{"compound": "triclinic AlPSeS3", "space_group": "P1", "method": "r2SCAN", "molar heat capacity at constant volume at 50 K [J/(mol K)]": 33.0, "molar heat capacity at constant volume at 100 K [J/(mol K)]": 67.2, "molar heat capacity at constant volume at 200 K [J/(mol K)]": 108.0, "molar heat capacity at constant volume at 298 K [J/(mol K)]": 126.6, "molar heat capacity at constant volume at 600 K [J/(mol K)]": 142.8, "molar heat capacity at constant volume at 1000 K [J/(mol K)]": 147.0}
{"compound": "Lu3Ga5O12 garnet", "method": "r2SCAN", "molar heat capacity at constant volume at 50 K [J/(mol K)]": 56, "molar heat capacity at constant volume at 100 K [J/(mol K)]": 154, "molar heat capacity at constant volume at 200 K [J/(mol K)]": 300, "molar heat capacity at constant volume at 298 K [J/(mol K)]": 380, "molar heat capacity at constant volume at 600 K [J/(mol K)]": 462, "molar heat capacity at constant volume at 1000 K [J/(mol K)]": 484}
{"compound": "monoclinic MnGa2AlS6", "space_group": "C2/c", "method": "r2SCAN", "molar heat capacity at constant volume at 50 K [J/(mol K)]": 47, "molar heat capacity at constant volume at 100 K [J/(mol K)]": 117, "molar heat capacity at constant volume at 200 K [J/(mol K)]": 194, "molar heat capacity at constant volume at 298 K [J/(mol K)]": 221, "molar heat capacity at constant volume at 600 K [J/(mol K)]": 242, "molar heat capacity at constant volume at 1000 K [J/(mol K)]": 247}
{"compound": "tetragonal LaOBr", "space_group": "P4/nmm", "method": "r2SCAN", "molar heat capacity at constant volume at 50 K [J/(mol K)]": 24.0, "molar heat capacity at constant volume at 100 K [J/(mol K)]": 43.8, "molar heat capacity at constant volume at 200 K [J/(mol K)]": 61.2, "molar heat capacity at constant volume at 298 K [J/(mol K)]": 67.5, "molar heat capacity at constant volume at 600 K [J/(mol K)]": 72.9, "molar heat capacity at constant volume at 1000 K [J/(mol K)]": 74.1}
{"compound": "triclinic Na2CrTi2Se6", "space_group": "P-1", "method": "r2SCAN", "molar heat capacity at constant volume at 50 K [J/(mol K)]": 81, "molar heat capacity at constant volume at 100 K [J/(mol K)]": 180, "molar heat capacity at constant volume at 200 K [J/(mol K)]": 244, "molar heat capacity at constant volume at 298 K [J/(mol K)]": 260, "molar heat capacity at constant volume at 600 K [J/(mol K)]": 271, "molar heat capacity at constant volume at 1000 K [J/(mol K)]": 273}
{"compound": "half-Heusler TiIrAs", "method": "r2SCAN", "molar heat capacity at constant volume at 50 K [J/(mol K)]": 15.0, "molar heat capacity at constant volume at 100 K [J/(mol K)]": 40.5, "molar heat capacity at constant volume at 200 K [J/(mol K)]": 62.4, "molar heat capacity at constant volume at 298 K [J/(mol K)]": 68.7, "molar heat capacity at constant volume at 600 K [J/(mol K)]": 73.2, "molar heat capacity at constant volume at 1000 K [J/(mol K)]": 74.4}
{"compound": "monoclinic Sc4Te5S", "space_group": "C2/m", "method": "r²SCAN+rVV10", "molar heat capacity at constant volume at 50 K [J/(mol K)]": 93, "molar heat capacity at constant volume at 100 K [J/(mol K)]": 175, "molar heat capacity at constant volume at 200 K [J/(mol K)]": 225, "molar heat capacity at constant volume at 298 K [J/(mol K)]": 238, "molar heat capacity at constant volume at 600 K [J/(mol K)]": 247, "molar heat capacity at constant volume at 1000 K [J/(mol K)]": 248}
{"compound": "orthorhombic CsBiZnTe3", "space_group": "Cmcm", "method": "r²SCAN+rVV10", "molar heat capacity at constant volume at 50 K [J/(mol K)]": 91.8, "molar heat capacity at constant volume at 100 K [J/(mol K)]": 129.0, "molar heat capacity at constant volume at 200 K [J/(mol K)]": 144.0, "molar heat capacity at constant volume at 298 K [J/(mol K)]": 147.0, "molar heat capacity at constant volume at 600 K [J/(mol K)]": 148.8, "molar heat capacity at constant volume at 1000 K [J/(mol K)]": 149.4}
{"compound": "monoclinic Na(C2H5O2N)(NO3)", "space_group": "Cc", "method": "r2SCAN", "molar heat capacity at constant volume at 50 K [J/(mol K)]": 57, "molar heat capacity at constant volume at 100 K [J/(mol K)]": 100, "molar heat capacity at constant volume at 200 K [J/(mol K)]": 142, "molar heat capacity at constant volume at 298 K [J/(mol K)]": 174, "molar heat capacity at constant volume at 600 K [J/(mol K)]": 250, "molar heat capacity at constant volume at 1000 K [J/(mol K)]": 303}
{"compound": "monoclinic Cu4PtO5", "space_group": "P2/m", "method": "r2SCAN", "molar heat capacity at constant volume at 50 K [J/(mol K)]": 33, "molar heat capacity at constant volume at 100 K [J/(mol K)]": 84, "molar heat capacity at constant volume at 200 K [J/(mol K)]": 156, "molar heat capacity at constant volume at 298 K [J/(mol K)]": 195, "molar heat capacity at constant volume at 600 K [J/(mol K)]": 233, "molar heat capacity at constant volume at 1000 K [J/(mol K)]": 243}
{"compound": "ZnInAsSe", "space_group": "R3m", "method": "r²SCAN+rVV10", "molar heat capacity at constant volume at 50 K [J/(mol K)]": 36.4, "molar heat capacity at constant volume at 100 K [J/(mol K)]": 68.0, "molar heat capacity at constant volume at 200 K [J/(mol K)]": 89.2, "molar heat capacity at constant volume at 298 K [J/(mol K)]": 94.8, "molar heat capacity at constant volume at 600 K [J/(mol K)]": 98.4, "molar heat capacity at constant volume at 1000 K [J/(mol K)]": 99.2}
{"compound": "cubic Sm2Tc2O7", "space_group": "Fd-3m", "method": "r2SCAN", "molar heat capacity at constant volume at 50 K [J/(mol K)]": 34, "molar heat capacity at constant volume at 100 K [J/(mol K)]": 89, "molar heat capacity at constant volume at 200 K [J/(mol K)]": 172, "molar heat capacity at constant volume at 298 K [J/(mol K)]": 214, "molar heat capacity at constant volume at 600 K [J/(mol K)]": 256, "molar heat capacity at constant volume at 1000 K [J/(mol K)]": 267}
{"compound": "C2H6MnO6P2", "space_group": "P-1", "method": "r²SCAN+rVV10", "molar heat capacity at constant volume at 50 K [J/(mol K)]": 32, "molar heat capacity at constant volume at 100 K [J/(mol K)]": 82, "molar heat capacity at constant volume at 200 K [J/(mol K)]": 150, "molar heat capacity at constant volume at 298 K [J/(mol K)]": 199, "molar heat capacity at constant volume at 600 K [J/(mol K)]": 296, "molar heat capacity at constant volume at 1000 K [J/(mol K)]": 352}
{"compound": "monoclinic La2CuS4", "space_group": "P2_1/c", "method": "r2SCAN", "molar heat capacity at constant volume at 50 K [J/(mol K)]": 53.9, "molar heat capacity at constant volume at 100 K [J/(mol K)]": 106.4, "molar heat capacity at constant volume at 200 K [J/(mol K)]": 149.1, "molar heat capacity at constant volume at 298 K [J/(mol K)]": 161.7, "molar heat capacity at constant volume at 600 K [J/(mol K)]": 171.5, "molar heat capacity at constant volume at 1000 K [J/(mol K)]": 173.6}
{"compound": "cubic La3Cu3Bi4", "space_group": "I-43d", "method": "r²SCAN+rVV10", "molar heat capacity at constant volume at 50 K [J/(mol K)]": 127, "molar heat capacity at constant volume at 100 K [J/(mol K)]": 205, "molar heat capacity at constant volume at 200 K [J/(mol K)]": 237, "molar heat capacity at constant volume at 298 K [J/(mol K)]": 244, "molar heat capacity at constant volume at 600 K [J/(mol K)]": 248, "molar heat capacity at constant volume at 1000 K [J/(mol K)]": 249}
{"compound": "monoclinic Pb2HgO2Cl2", "space_group": "C2/m", "method": "r²SCAN+rVV10", "molar heat capacity at constant volume at 50 K [J/(mol K)]": 74.9, "molar heat capacity at constant volume at 100 K [J/(mol K)]": 115.5, "molar heat capacity at constant volume at 200 K [J/(mol K)]": 147.0, "molar heat capacity at constant volume at 298 K [J/(mol K)]": 159.6, "molar heat capacity at constant volume at 600 K [J/(mol K)]": 170.1, "molar heat capacity at constant volume at 1000 K [J/(mol K)]": 172.9}
{"compound": "orthorhombic ZnV2S4", "space_group": "Ima2", "method": "r2SCAN", "molar heat capacity at constant volume at 50 K [J/(mol K)]": 25.2, "molar heat capacity at constant volume at 100 K [J/(mol K)]": 77.0, "molar heat capacity at constant volume at 200 K [J/(mol K)]": 135.1, "molar heat capacity at constant volume at 298 K [J/(mol K)]": 154.7, "molar heat capacity at constant volume at 600 K [J/(mol K)]": 169.4, "molar heat capacity at constant volume at 1000 K [J/(mol K)]": 172.9}
{"compound": "LaPdP", "space_group": "P63/mmc", "method": "r2SCAN", "molar heat capacity at constant volume at 50 K [J/(mol K)]": 28.5, "molar heat capacity at constant volume at 100 K [J/(mol K)]": 51.9, "molar heat capacity at constant volume at 200 K [J/(mol K)]": 66.6, "molar heat capacity at constant volume at 298 K [J/(mol K)]": 70.8, "molar heat capacity at constant volume at 600 K [J/(mol K)]": 73.8, "molar heat capacity at constant volume at 1000 K [J/(mol K)]": 74.4}
{"compound": "monoclinic Ba3B6O11(OH)2", "space_group": "Pc", "method": "r2SCAN", "molar heat capacity at constant volume at 50 K [J/(mol K)]": 67, "molar heat capacity at constant volume at 100 K [J/(mol K)]": 139, "molar heat capacity at constant volume at 200 K [J/(mol K)]": 247, "molar heat capacity at constant volume at 298 K [J/(mol K)]": 331, "molar heat capacity at constant volume at 600 K [J/(mol K)]": 475, "molar heat capacity at constant volume at 1000 K [J/(mol K)]": 540}
{"compound": "RhPSe", "space_group": "P213", "method": "r2SCAN", "molar heat capacity at constant volume at 50 K [J/(mol K)]": 8.4, "molar heat capacity at constant volume at 100 K [J/(mol K)]": 30.9, "molar heat capacity at constant volume at 200 K [J/(mol K)]": 56.4, "molar heat capacity at constant volume at 298 K [J/(mol K)]": 65.4, "molar heat capacity at constant volume at 600 K [J/(mol K)]": 72.3, "molar heat capacity at constant volume at 1000 K [J/(mol K)]": 73.8}
{"compound": "rhombohedral Gd7O12", "space_group": "R-3", "method": "r2SCAN", "molar heat capacity at constant volume at 50 K [J/(mol K)]": 87, "molar heat capacity at constant volume at 100 K [J/(mol K)]": 201, "molar heat capacity at constant volume at 200 K [J/(mol K)]": 346, "molar heat capacity at constant volume at 298 K [J/(mol K)]": 407, "molar heat capacity at constant volume at 600 K [J/(mol K)]": 454, "molar heat capacity at constant volume at 1000 K [J/(mol K)]": 467}
{"compound": "tetragonal LaRuGe", "space_group": "P4/nmm", "method": "r2SCAN", "molar heat capacity at constant volume at 50 K [J/(mol K)]": 26.7, "molar heat capacity at constant volume at 100 K [J/(mol K)]": 52.2, "molar heat capacity at constant volume at 200 K [J/(mol K)]": 67.5, "molar heat capacity at constant volume at 298 K [J/(mol K)]": 71.4, "molar heat capacity at constant volume at 600 K [J/(mol K)]": 74.1, "molar heat capacity at constant volume at 1000 K [J/(mol K)]": 74.4}
{"compound": "triclinic VBr3", "space_group": "P-1", "method": "r²SCAN+U+rVV10", "molar heat capacity at constant volume at 50 K [J/(mol K)]": 38.8, "molar heat capacity at constant volume at 100 K [J/(mol K)]": 69.6, "molar heat capacity at constant volume at 200 K [J/(mol K)]": 89.6, "molar heat capacity at constant volume at 298 K [J/(mol K)]": 94.8, "molar heat capacity at constant volume at 600 K [J/(mol K)]": 98.4, "molar heat capacity at constant volume at 1000 K [J/(mol K)]": 99.2, "lab value": "VBr3 (R-3): heat capacity 101.65 J/(mol K) (298 K)"}
{"compound": "monoclinic AgMgGaTe3", "space_group": "Cm", "method": "r²SCAN+rVV10", "molar heat capacity at constant volume at 50 K [J/(mol K)]": 67.2, "molar heat capacity at constant volume at 100 K [J/(mol K)]": 109.2, "molar heat capacity at constant volume at 200 K [J/(mol K)]": 136.2, "molar heat capacity at constant volume at 298 K [J/(mol K)]": 143.4, "molar heat capacity at constant volume at 600 K [J/(mol K)]": 148.2, "molar heat capacity at constant volume at 1000 K [J/(mol K)]": 148.8}
{"compound": "monoclinic KAgP2O6", "space_group": "P2_1/c", "method": "r2SCAN", "molar heat capacity at constant volume at 50 K [J/(mol K)]": 51, "molar heat capacity at constant volume at 100 K [J/(mol K)]": 92, "molar heat capacity at constant volume at 200 K [J/(mol K)]": 141, "molar heat capacity at constant volume at 298 K [J/(mol K)]": 171, "molar heat capacity at constant volume at 600 K [J/(mol K)]": 217, "molar heat capacity at constant volume at 1000 K [J/(mol K)]": 236}
{"compound": "monoclinic Cs3InO3", "space_group": "P2_1/c", "method": "r²SCAN+rVV10", "molar heat capacity at constant volume at 50 K [J/(mol K)]": 74.9, "molar heat capacity at constant volume at 100 K [J/(mol K)]": 114.1, "molar heat capacity at constant volume at 200 K [J/(mol K)]": 145.6, "molar heat capacity at constant volume at 298 K [J/(mol K)]": 158.2, "molar heat capacity at constant volume at 600 K [J/(mol K)]": 170.1, "molar heat capacity at constant volume at 1000 K [J/(mol K)]": 172.9}
{"compound": "orthorhombic NaTaO3", "space_group": "Pnma", "method": "r2SCAN", "molar heat capacity at constant volume at 50 K [J/(mol K)]": 17.0, "molar heat capacity at constant volume at 100 K [J/(mol K)]": 47.0, "molar heat capacity at constant volume at 200 K [J/(mol K)]": 82.5, "molar heat capacity at constant volume at 298 K [J/(mol K)]": 99.5, "molar heat capacity at constant volume at 600 K [J/(mol K)]": 116.5, "molar heat capacity at constant volume at 1000 K [J/(mol K)]": 121.5}
{"compound": "monoclinic Ba3P3N7", "space_group": "P2/c", "method": "r2SCAN", "molar heat capacity at constant volume at 50 K [J/(mol K)]": 47, "molar heat capacity at constant volume at 100 K [J/(mol K)]": 96, "molar heat capacity at constant volume at 200 K [J/(mol K)]": 168, "molar heat capacity at constant volume at 298 K [J/(mol K)]": 216, "molar heat capacity at constant volume at 600 K [J/(mol K)]": 283, "molar heat capacity at constant volume at 1000 K [J/(mol K)]": 308}
{"compound": "AlC4N2H4Br3", "space_group": "C2/c", "method": "r²SCAN+rVV10", "molar heat capacity at constant volume at 50 K [J/(mol K)]": 60, "molar heat capacity at constant volume at 100 K [J/(mol K)]": 99, "molar heat capacity at constant volume at 200 K [J/(mol K)]": 143, "molar heat capacity at constant volume at 298 K [J/(mol K)]": 176, "molar heat capacity at constant volume at 600 K [J/(mol K)]": 248, "molar heat capacity at constant volume at 1000 K [J/(mol K)]": 291}
{"compound": "trigonal SrCo2F6", "space_group": "P-31m", "method": "r²SCAN+U", "molar heat capacity at constant volume at 50 K [J/(mol K)]": 43.2, "molar heat capacity at constant volume at 100 K [J/(mol K)]": 101.7, "molar heat capacity at constant volume at 200 K [J/(mol K)]": 170.1, "molar heat capacity at constant volume at 298 K [J/(mol K)]": 196.2, "molar heat capacity at constant volume at 600 K [J/(mol K)]": 216.9, "molar heat capacity at constant volume at 1000 K [J/(mol K)]": 221.4}
{"compound": "triclinic DyCoSn2", "space_group": "P-1", "method": "r2SCAN", "molar heat capacity at constant volume at 50 K [J/(mol K)]": 42.8, "molar heat capacity at constant volume at 100 K [J/(mol K)]": 74.8, "molar heat capacity at constant volume at 200 K [J/(mol K)]": 92.0, "molar heat capacity at constant volume at 298 K [J/(mol K)]": 96.0, "molar heat capacity at constant volume at 600 K [J/(mol K)]": 98.8, "molar heat capacity at constant volume at 1000 K [J/(mol K)]": 99.6}
{"compound": "trigonal GaGeAsS", "space_group": "P3m1", "method": "r²SCAN+rVV10", "molar heat capacity at constant volume at 50 K [J/(mol K)]": 26.4, "molar heat capacity at constant volume at 100 K [J/(mol K)]": 54.4, "molar heat capacity at constant volume at 200 K [J/(mol K)]": 82.4, "molar heat capacity at constant volume at 298 K [J/(mol K)]": 91.2, "molar heat capacity at constant volume at 600 K [J/(mol K)]": 97.6, "molar heat capacity at constant volume at 1000 K [J/(mol K)]": 98.8}